Simulation summary

LaYIn in I4mm
functional: r²SCAN
mean Bader charge (La): 0.60 e
mean Bader charge (Y): 0.99 e
mean Bader charge (In): -1.59 e

NbPd6Al in P4/mmm
functional: r²SCAN
mean Bader charge (Nb): 1.54 e
mean Bader charge (Pd): -0.52 e
mean Bader charge (Al): 1.61 e

Ag2CoPdF6 in P-1
functional: r2SCAN+U
mean Bader charge (Ag): 0.77 e
mean Bader charge (Co): 1.56 e
mean Bader charge (Pd): 1.11 e
mean Bader charge (F): -0.70 e

C16H14N2OS in P21
functional: r2SCAN+rVV10
mean Bader charge (C): 0.18 e
mean Bader charge (H): 0.06 e
mean Bader charge (O): -1.20 e
mean Bader charge (N): -1.26 e
mean Bader charge (S): 0.12 e

Pt3Ga2As in Cmcm
functional: r²SCAN
mean Bader charge (Pt): -0.64 e
mean Bader charge (Ga): 0.83 e
mean Bader charge (As): 0.27 e

SrZn2P2 in P-3m1
functional: r²SCAN
mean Bader charge (Sr): 1.43 e
mean Bader charge (Zn): 0.63 e
mean Bader charge (P): -1.35 e

PdIrF6 in P-31c
functional: r²SCAN
mean Bader charge (Pd): 1.36 e
mean Bader charge (Ir): 2.20 e
mean Bader charge (F): -0.59 e

ReTc2N in P-6m2
functional: r²SCAN
mean Bader charge (Re): 0.02 e
mean Bader charge (Tc): 0.60 e
mean Bader charge (N): -1.22 e

Ca2NiCu in Amm2
functional: r²SCAN
mean Bader charge (Ca): 1.29 e
mean Bader charge (Ni): -1.37 e
mean Bader charge (Cu): -1.21 e

Ba8PtS3I4 in R-3m
functional: r2SCAN+rVV10
mean Bader charge (Ba): 1.29 e
mean Bader charge (Pt): -2.11 e
mean Bader charge (S): -1.55 e
mean Bader charge (I): -0.88 e

RaHgAs2O7 in P-1
functional: r²SCAN
mean Bader charge (Ra): 1.74 e
mean Bader charge (Hg): 1.19 e
mean Bader charge (As): 2.79 e
mean Bader charge (O): -1.21 e

CuInAt4 in I-4
functional: r2SCAN+rVV10
mean Bader charge (Cu): 0.28 e
mean Bader charge (In): 0.92 e
mean Bader charge (At): -0.30 e

Y2ScZrBi4 in P2/m
functional: r2SCAN+rVV10
mean Bader charge (Y): 1.66 e
mean Bader charge (Sc): 1.54 e
mean Bader charge (Zr): 1.51 e
mean Bader charge (Bi): -1.59 e

In2TeO6 in P42/mnm
functional: r²SCAN
mean Bader charge (In): 2.05 e
mean Bader charge (Te): 3.47 e
mean Bader charge (O): -1.26 e

HgInAlTe4 in I-4
functional: r2SCAN+rVV10
mean Bader charge (Hg): 0.16 e
mean Bader charge (In): 0.81 e
mean Bader charge (Al): 1.98 e
mean Bader charge (Te): -0.74 e

Ba3Er2Cu2PtO10 in C2/m
functional: r2SCAN+U
mean Bader charge (Ba): 1.58 e
mean Bader charge (Er): 2.16 e
mean Bader charge (Cu): 1.05 e
mean Bader charge (Pt): 1.45 e
mean Bader charge (O): -1.26 e

Mg5Ag4 in I4/mmm
functional: r²SCAN
mean Bader charge (Mg): 1.23 e
mean Bader charge (Ag): -1.53 e

SrPd2In2 in C2/m
functional: r²SCAN
mean Bader charge (Sr): 1.43 e
mean Bader charge (Pd): -0.85 e
mean Bader charge (In): 0.13 e

Pb2Ge(SeO3)4 in P21/c
functional: r²SCAN
mean Bader charge (Pb): 1.48 e
mean Bader charge (Ge): 2.57 e
mean Bader charge (Se): 2.08 e
mean Bader charge (O): -1.16 e

Rb2MnI2Cl4 in I4/mmm
functional: r2SCAN+U+rVV10
mean Bader charge (Rb): 0.88 e
mean Bader charge (Mn): 1.47 e
mean Bader charge (I): -0.32 e
mean Bader charge (Cl): -0.65 e

C10H13NO5Rh in P-1
functional: r2SCAN+rVV10
mean Bader charge (N): -1.30 e
mean Bader charge (H): 0.11 e
mean Bader charge (Rh): 1.07 e
mean Bader charge (C): 0.47 e
mean Bader charge (O): -1.18 e

Ca5Cu2 in C2/c
functional: r²SCAN
mean Bader charge (Ca): 1.12 e
mean Bader charge (Cu): -2.81 e

CaMg2VF8 in Cmmm
functional: r2SCAN+U
mean Bader charge (Ca): 1.67 e
mean Bader charge (Mg): 1.80 e
mean Bader charge (V): 1.63 e
mean Bader charge (F): -0.86 e

NaLa2InS5 in Cmc21
functional: r²SCAN
mean Bader charge (Na): 0.85 e
mean Bader charge (La): 1.95 e
mean Bader charge (In): 1.33 e
mean Bader charge (S): -1.22 e

Ba8As5F in I-4
functional: r2SCAN+rVV10
mean Bader charge (Ba): 1.27 e
mean Bader charge (As): -1.85 e
mean Bader charge (F): -0.91 e

NaCuHfTe2S in Cmcm
functional: r²SCAN
mean Bader charge (Na): 0.88 e
mean Bader charge (Cu): 0.31 e
mean Bader charge (Hf): 1.96 e
mean Bader charge (Te): -0.97 e
mean Bader charge (S): -1.21 e

Ag2AlF5 in Cmcm
functional: r²SCAN
mean Bader charge (Ag): 0.80 e
mean Bader charge (Al): 2.64 e
mean Bader charge (F): -0.85 e

BaCaPd in Pmma
functional: r2SCAN+rVV10
mean Bader charge (Ba): 0.46 e
mean Bader charge (Pd): -1.49 e

Ca2Au4ZnAl3 in P-4m2
functional: r²SCAN
mean Bader charge (Ca): 1.46 e
mean Bader charge (Au): -2.03 e
mean Bader charge (Zn): 0.28 e
mean Bader charge (Al): 1.65 e

TaRh2 in I41/amd
functional: r²SCAN
mean Bader charge (Ta): 1.44 e
mean Bader charge (Rh): -0.72 e

TaTc in Pm-3m
functional: r²SCAN
mean Bader charge (Ta): 1.06 e
mean Bader charge (Tc): -1.06 e

Ba4AlSi3 in Pmm2
functional: r²SCAN
mean Bader charge (Ba): 1.11 e
mean Bader charge (Al): -0.03 e
mean Bader charge (Si): -1.47 e